First-principles data

RbNaIn2Br4 (rubidium sodium indium bromide) (P2/m, monoclinic) / r2SCAN+rVV10 / ΔE_hull 83 meV atom⁻¹ / cohesive energy 2.89 eV per atom / density ρ 3.96 g/cc